Simulation summary

Compound, Symmetry, Functional, Net magnetic moment [μB/formula unit]
monoclinic calcium protactinium plutonium nitride (Ca3PaPu2N6), C2/m, r2SCAN, 9.0